We ran PBEsol+DMFT on Ba4Hf3RuO12 [P4/mmm] and found that its electronic heat capacity coefficient is 37.14 mJ/(mol K²).

When HfNiAl2 [Cmcm] is calculated with r2SCAN, the distance to the convex hull is 19 meV/atom, the E_coh is 5.18 eV atom⁻¹, the Fermi-level density of states is 0.34 per eV per atom, the Sommerfeld constant without mass enhancement is 3.16 mJ/(mol K²), the mass per unit volume is 7.89 g/cm3 and the formation energy E_f calculated with spin–orbit coupling (SOC) is -0.629 eV atom⁻¹.

When SrIrGe3 [I4mm] is calculated with r2SCAN, the vib. entropy (50 K) is 21.5 J/(mol K), the vib. entropy (100 K) is 68.5 J/(mol K), the vib. entropy (200 K) is 140.0 J/(mol K), the vib. entropy (298 K) is 186.5 J/(mol K), the vib. entropy (600 K) is 271.5 J/(mol K) and the vib. entropy (1000 K) is 335.0 J/(mol K).

When AuGaO2 [R-3m] is calculated with r2SCAN, quasi-harmonic to first order, at constant pressure, with the electrons' part, if any, the CP (r²SCAN, T = 300 K) is 80.4 J/(mol K).

We ran r2SCAN on CuCoSnS4 [Imma] and found that its constant-volume heat capacity (Cv, 50 K) is 30.1 J/(mol K), its constant-volume heat capacity (Cv, 100 K) is 79.8 J/(mol K), its constant-volume heat capacity (Cv, 200 K) is 135.8 J/(mol K), its constant-volume heat capacity (Cv, 298 K) is 154.7 J/(mol K), its constant-volume heat capacity (Cv, 600 K) is 169.4 J/(mol K) and its constant-volume heat capacity (Cv, 1000 K) is 172.9 J/(mol K).

When MoMnCo [Imma] is calculated with r2SCAN, the distance to the convex hull is 199 meV/atom, the E_coh is 4.46 eV atom⁻¹, the Fermi-level density of states is 0.58 per eV per atom, the Sommerfeld constant without mass enhancement is 4.14 mJ/(mol K²) and the mass per unit volume is 9.26 g/cm3.

When Cs2Zr9Ru12Al5Sb2 [P-4m2] (element: Cs) is calculated with r2SCAN, harmonic, the ratio of the frequencies just above and just below the lowest phonon gap in r2SCAN (1 for a gapless spectrum) is 1.07, the zero-point energy EZP from r2SCAN phonons is 32.0 meV/atom, the r2SCAN vibrational entropy at 298 K is 987 J/(mol K), the Cs phonon band center from r2SCAN is 60 1/cm and the mean force constant of Cs (r2SCAN) is 31 N/m.

When La3GaC [C2/m] is calculated with r2SCAN, the distance to the convex hull is 57 meV/atom, the E_coh is 4.81 eV atom⁻¹, the Fermi-level density of states is 0.54 per eV per atom, the Sommerfeld constant without mass enhancement is 6.35 mJ/(mol K²) and the mass per unit volume is 6.08 g/cm3.

We ran PBEsol+DMFT on alpha-Ti [P63/mmc] and found that its electronic heat capacity coefficient is 2.683 mJ/(mol K²). As measured, it has a Sommerfeld coefficient of 3.3 mJ/(mol K²) (low temperature).

We ran r2SCAN+rVV10 on Na3Mn2CrTe6 [C2/m] and found that its distance to the convex hull is 25 meV/atom, its E_coh is 3.14 eV atom⁻¹, its Fermi-level density of states is 0.34 per eV per atom, its Sommerfeld constant without mass enhancement is 9.7 mJ/(mol K²), its mass per unit volume is 5.23 g/cm3 and its formation energy E_f calculated with spin–orbit coupling (SOC) is -0.714 eV atom⁻¹.

We ran r2SCAN+rVV10 on amorphous SiYAlON (23.5 at.% Si, 15 at.% Y, 2 at.% Al, 33.3 at.% O and 26.2 at.% N) (remark: a learned potential made the glass) and found that its vibrational entropy S_vib at 300 K is 1.85 k_B per atom and its zero-point energy is 90.6 meV/atom.

We ran r2SCAN on Y2Hf5Ir3 [Cmc21] and found that its distance to the convex hull is 38 meV/atom, its E_coh is 6.86 eV atom⁻¹, its Fermi-level density of states is 0.80 per eV per atom, its Sommerfeld constant without mass enhancement is 18.8 mJ/(mol K²), its mass per unit volume is 12.73 g/cm3 and its formation energy E_f calculated with spin–orbit coupling (SOC) is -0.727 eV atom⁻¹.